Calculated properties

Ba2SmInS5 (Cmc21) by r2SCAN+rVV10 (remark: 4f levels left out) => energy above hull 7 meV/atom, density 4.80 g/cm³
monoclinic CoPO4 (Pc, No. 7) by r2SCAN+U => energy above hull 74 meV/atom, density 2.97 g/cm³
triclinic C12H10Cl2N2 (P-1, No. 2) by r2SCAN+rVV10 => energy above hull 288 meV/atom, cohesive energy 4.99 eV/atom, density 1.64 g/cm³
monoclinic Tl3Sc2SbSe6 (C2/m, No. 12) by r2SCAN+rVV10 => energy above hull 0.0 meV/atom, cohesive energy 3.98 eV/atom, density 6.77 g/cm³, formation energy with spin-orbit coupling -1.063 eV/atom
monoclinic barium bismuth oxide Ba3Bi4O (P21/c, No. 14) by r2SCAN+rVV10 => energy above hull 0.0 meV/atom, cohesive energy 3.80 eV/atom, density 7.38 g/cm³, formation energy with spin-orbit coupling -1.341 eV/atom
Ba2Zn2(PO4)2(TeO3) (P21/c) by r2SCAN meta-GGA => energy above hull 0.0 meV/atom, cohesive energy 5.05 eV/atom, density 4.79 g/cm³, formation energy with spin-orbit coupling -2.416 eV/atom
GdFeON (Pca21) by r2SCAN meta-GGA => energy above hull 93 meV/atom, cohesive energy 5.90 eV/atom, density 6.89 g/cm³
orthorhombic lead platinum oxide Pb2PtO4 (Pbam, No. 55) by r2SCAN meta-GGA => energy above hull 5 meV/atom, cohesive energy 4.26 eV/atom, density 9.67 g/cm³, formation energy with spin-orbit coupling -0.970 eV/atom
trigonal BaSr2Po3 (P-3m1, No. 164) by r2SCAN+rVV10 => energy above hull 5 meV/atom, cohesive energy 4.03 eV/atom, density 6.27 g/cm³, formation energy with spin-orbit coupling -1.686 eV/atom
Ga2PoSe4 (I4/m) by r2SCAN+rVV10 => energy above hull 0.0 meV/atom, cohesive energy 3.31 eV/atom, density 5.96 g/cm³, formation energy with spin-orbit coupling -0.558 eV/atom
monoclinic Rb2Bi2(SeO3)3F2 (Cm, No. 8) by r2SCAN meta-GGA => energy above hull 0.0 meV/atom, cohesive energy 3.78 eV/atom, density 5.51 g/cm³, formation energy with spin-orbit coupling -1.444 eV/atom
rhombohedral HfNb(PO4)3 (R3c, No. 161) by r2SCAN meta-GGA => energy above hull 0.0 meV/atom, cohesive energy 6.17 eV/atom, density 3.69 g/cm³, formation energy with spin-orbit coupling -2.814 eV/atom
trigonal SmTbGeCl2 (P3m1, No. 156) by r2SCAN+rVV10 (remark: 4f levels left out) => energy above hull 2 meV/atom, density 5.60 g/cm³
W2SeS3 (Pm) by r2SCAN+rVV10 => energy above hull 3 meV/atom, cohesive energy 5.62 eV/atom, density 8.01 g/cm³, formation energy with spin-orbit coupling -0.813 eV/atom
orthorhombic Ba2Si5N8 (Pmn21, No. 31) by r2SCAN meta-GGA => energy above hull 0.0 meV/atom, cohesive energy 5.75 eV/atom, density 4.63 g/cm³
monoclinic strontium cobalt tantalum oxide Sr2CoTaO6 (C2/m, No. 12) by r2SCAN+U => energy above hull 0.0 meV/atom, density 7.23 g/cm³, formation energy with spin-orbit coupling -2.869 eV/atom
monoclinic calcium uranium nitride Ca3UN4 (P2/c, No. 13) by r2SCAN meta-GGA => energy above hull 0.0 meV/atom, cohesive energy 5.37 eV/atom, density 5.80 g/cm³, formation energy with spin-orbit coupling -1.538 eV/atom
orthorhombic rubidium lithium neptunium oxide RbLiNpO3 (Cmcm, No. 63) by r2SCAN+U => energy above hull 0.0 meV/atom, density 6.39 g/cm³
K3Mg2PaO6 (C2/m) by r2SCAN meta-GGA => energy above hull 86 meV/atom, cohesive energy 5.15 eV/atom, density 4.80 g/cm³, formation energy with spin-orbit coupling -2.709 eV/atom
monoclinic calcium actinium platinum oxide CaAc2PtO6 (P21/c, No. 14) by r2SCAN meta-GGA => energy above hull 0.0 meV/atom, cohesive energy 5.96 eV/atom, density 9.06 g/cm³, formation energy with spin-orbit coupling -2.782 eV/atom
C15H5BBr2Cl4F2N2O (P-1) by r2SCAN+rVV10 => energy above hull 270 meV/atom, cohesive energy 5.17 eV/atom, density 2.18 g/cm³
KTcCl5 (P-1) by r2SCAN+rVV10 => energy above hull 51 meV/atom, cohesive energy 3.44 eV/atom, density 2.96 g/cm³
Sr5Al2Sb6 (Pnma) by r2SCAN+rVV10 => energy above hull 0.0 meV/atom, cohesive energy 3.60 eV/atom, density 4.81 g/cm³, formation energy with spin-orbit coupling -0.990 eV/atom [measured: density = 4.83 g/cm³ (orthorhombic, X-ray density)]
orthorhombic thallium americium bromide TlAmBr3 (Cmcm, No. 63) by r2SCAN+rVV10 => energy above hull 40 meV/atom, cohesive energy 3.50 eV/atom, density 6.76 g/cm³, formation energy with spin-orbit coupling -1.531 eV/atom